Computed values

Within DFT (PBEsol), MgCdCuO3 (space group Cmcm) is found to have a cell volume V of 292.5 Å³ and a number of formula units Z of 4. GeSnC (space group I4_1md) was studied in DFT (PBEsol), where its unit cell volume (12 atoms) equals 219.8 Å³ and its volume per atom equals 18.32 Å³. Within r2SCAN+rVV10, EuPo (space group Fm-3m) is found to have a volume of the unit cell (Z = 4) of 296.7 Å³ and a volume per atom of 37.09 Å³. H2AsPZrO6 (space group P3) was studied in optPBE-vdW, where its volume of the unit cell (Z = 1) equals 146.6 Å³. Within MACE-MPA-0 (machine-learned potential), wurtzite InAs (space group P6_3mc) is found to have a cell volume (4 atoms) of 118.9 Å³. Within HSE06 hybrid DFT, marcasite-type RuSb2 (space group Pnnm) is found to have a unit cell volume of 126.1 Å³ and a number of atoms in the cell of 6. Ag2Ni3Sn2 (space group Cm) was studied in r2SCAN meta-GGA, where its volume of the conventional unit cell equals 232.5 Å³, its number of formula units Z equals 2 and its volume per atom equals 16.61 Å³. Within HSE06 hybrid DFT, Mn2P (space group P4/nmm) (remark: not the ground state; doubtful) is found to have a volume of the unit cell of 98.28 Å³, a number of atoms in the cell of 6 and a volume per atom of 16.38 Å³. Within MACE-MPA-0 (machine-learned potential), CrPd6Au2 (space group C2/m) (remark: not the ground state) is found to have a unit cell volume of 286.0 Å³ and a number of formula units Z of 2. Within PET-OMAD-S+D3(BJ) (machine-learned potential), Ca3PCl3 (space group Pm-3m) is found to have a unit cell volume (Z = 1) of 171.0 Å³. Within r2SCAN meta-GGA, D019 Mn3Ge is found to have a unit-cell volume of 109.3 Å³ and a number of atoms in the cell of 8. cassiterite (SnO2) was studied in DFT (PBEsol), where its unit cell volume equals 73.28 Å³ and its number of atoms in the cell equals 6. EuZnAlP2 (space group P2/m) was studied in DFT (PBE), where its unit cell volume (Z = 2) equals 198.2 Å³ and its volume per atom equals 19.82 Å³. Sn3SiO8 (space group P3m1) was studied in HSE06 hybrid DFT, where its unit cell volume (12 atoms) equals 300.3 Å³. Within HSE06 hybrid DFT, ZnSiAs2 (space group P-42c) is found to have a cell volume V of 346.2 Å³ and a number of formula units Z of 4. Within DFT-LDA, ZrS2 (space group P4_2/nmc) is found to have a volume of the unit cell (6 atoms) of 117.6 Å³ and a volume per atom of 19.61 Å³.